- Ga₅Al₂P₂As₅ [R3m]: PET-MAD-S 1.6+D3(BJ) (machine-learned potential) lowest optical phonon frequency at Γ (imaginary shown as negative) 37.04 cm^-1
- molybdenum monoboride [Cmcm], using the NbB cell parameters: PBEsol lowest optical phonon frequency at Γ (imaginary shown as negative) 155.6 cm^-1, electron-phonon coupling constant λ 0.776, electron mean free path λ (300 K) 3.920 nm
- TiWRuAl [F-43m]: PBEsol lowest optical phonon frequency at Γ (imaginary shown as negative) 48.10 cm^-1
- ZrPtGe [F4̄3m], at a pressure of 3 GPa: PBEsol lowest optical phonon frequency at Γ (imaginary shown as negative) 184.2 cm^-1, average κL at room temperature 17.44 W m-1 K-1, orientation-averaged phonon thermal conductivity at room temperature for isotopically pure material 18.17 W m-1 K-1
- Sc₂InN₃ [Immm]: PBEsol lowest optical phonon frequency at Γ (imaginary shown as negative) 135.6 cm^-1, average κL at room temperature 13.15 W m-1 K-1, orientation-averaged phonon thermal conductivity at room temperature for isotopically pure material 13.16 W m-1 K-1
- NaGe₂ [P3̄m1]: PBEsol lowest optical phonon frequency at Γ (imaginary shown as negative) 108.4 cm^-1
- L10 titanium aluminide, (001) biaxial strain, ε = +1.5%: r2SCAN lowest optical phonon frequency at Γ (imaginary shown as negative) 279.1 cm^-1, phonon contribution to the basal-plane electrical resistivity at room temperature 15.54 micro-ohm cm, phonon resistivity ρph parallel to c at room temperature 26.64 micro-ohm cm, electron-phonon coupling constant λ 0.393, electron mean free path λ (300 K) 5.835 nm [measured: unstrained TiAl (phase not stated): resistivity 48.5 μΩ cm (fused sample)]
- Mg₃ZnO₄ [Pm3̄m], +1.2% uniaxial strain parallel to [111]: PBEsol lowest optical phonon frequency at Γ (imaginary shown as negative) 179.7 cm^-1, mean electronic dielectric constant ε∞ 3.730, mean long-wavelength refractive index 1.931, optical anisotropy Δn (ne − no) 0.008